formula  space group  case  functional  remark  result
Sr2VN3  C2/c  Ni on V's site  r2SCAN with HSE06 band edges  further charges may be stable  number of unpaired electrons per defect of charge +2 1; number of unpaired electrons per defect of charge +1 0.00; number of unpaired electrons per defect of charge -2 3
trigonal PtBiSbO6  P-31c  -  r2SCAN+SOC  -  900 K intrinsic carrier concentration 2.2e+16 per cm³